First-principles data

Crystal	Symmetry	Method	Remark	Result
half-Heusler CoTiAs	F$\bar{4}$3m	r²SCAN	-	total magnetic moment 0.00 μB/formula unit
Mn$_{2}$SSe	P3m1	PW91	not the ground state	total magnetic moment 9.87 μB/formula unit
OsGaO$_{4}$	C2/m	r²SCAN	-	total magnetic moment 0.00 μB/formula unit
Y4N2Te3	P21/c	r²SCAN	-	magnetic moment per formula unit 0.00 μB
GaCl$_{2}$F	P$\bar{1}$	r²SCAN+rVV10	-	total spin moment 0.00 μB/formula unit
Al$_{2}$InVSr$_{2}$S$_{8}$	P$\bar{4}$2m	LDA	another spin order may be lower	total magnetic moment 2.00 μB per formula unit
inverse perovskite Ba$_{3}$GeO	Pnma	PBEsol	-	total magnetic moment 0.00 μB/formula unit
AlB2-type UB$_{2}$	-	PBE0	in its own antiferromagnetic order	net magnetic moment 0.00 μB/formula unit
NiCr$_{3}$As$_{4}$	P$\bar{3}$m1	PBEsol	another spin order may be lower	magnetic moment 6.13 μB per formula unit
V$_{2}$PuHgO$_{8}$	C2/m	r²SCAN+U	-	magnetic moment 4.00 μB per formula unit
AlFe$_{3}$	P4/mmm	r²SCAN	-	magnetic moment 7.43 μB/formula unit
FeCaSbI$_{7}$	P$\bar{1}$	r²SCAN+rVV10	-	total magnetic moment 4.0 μB per formula unit
Ni$_{2}$Ge$_{3}$O$_{8}$	C2/m	LDA+U+SOC	other calculations of this phase find no net moment	net magnetic moment per formula unit 3.99 μB
Cu$_{2}$Rh$_{2}$LaB	Cmm2	r²SCAN	-	magnetic moment 0.00 μB/formula unit
HgBi$_{8}$Ge$_{7}$Se$_{20}$	P3m1	LDA	-	magnetic moment per formula unit 0.00 μB
Mn$_{4}$GeC$_{2}$As	P$\bar{6}$m2	vdW-DF2	other calculations of this phase find no net moment	magnetic moment per formula unit 7.39 μB
orthorhombic InAgS$_{2}$	-	r²SCAN	-	magnetic moment 0.00 μB/formula unit
CrGeSTe	R$\bar{3}$m	HSE06	doubtful: it relaxed to a cell whose proportions differ from the given one's by over 8%; another spin order may be lower	net magnetic moment 4.0 μB per formula unit
EuFrCl$_{3}$	P4/mbm	r²SCAN+rVV10	-	net moment per formula unit 7.0 μB
SnCe$_{4}$Se$_{3}$	I4/mmm	r²SCAN+rVV10	-	net moment per formula unit 0.00 μB
YTlP$_{2}$Se$_{6}$	P2$_{1}$	r²SCAN	-	net magnetic moment per formula unit 0.00 μB
Ni$_{7}$Pt$_{2}$Fe$_{2}$Mn	Pmmm	PBEsol	another spin order may be lower	magnetic moment 14.58 μB per formula unit
Ni$_{3}$BaGe$_{2}$	P6$_{3}$/mmc	r²SCAN	-	total magnetic moment per formula unit 0.00 μB
PuCsCl$_{6}$	P$\bar{3}$1c	r²SCAN+rVV10	-	net moment 0.00 μB per formula unit
Mn$_{4}$V$_{2}$GeSi	I4mm	PBEsol	another spin order may be lower	magnetic moment per formula unit 1.58 μB
InW$_{3}$	Pm$\bar{3}$n	r²SCAN	-	total spin moment 0.00 μB/formula unit
ZnFeF5	P-1	r²SCAN	-	total spin moment per formula unit 0.00 μB
NiZn$_{2}$Ba$_{3}$O$_{6}$	C2	PBEsol+SOC	another spin order may be lower	total spin moment per formula unit 1.99 μB
Ti$_{2}$Sr$_{3}$O$_{7}$	P4/mmm	r²SCAN	-	net moment per formula unit 0.00 μB
Ag$_{3}$Fe	Pmm2	PBE	another spin order may be lower	magnetic moment 2.97 μB/formula unit
CuSn8Ge15O48	P1	r²SCAN	the magnetic order is undecided	net moment 3.00 μB per formula unit
NbYBa$_{2}$O$_{6}$	I4/m	r²SCAN	-	total spin moment per formula unit 0.00 μB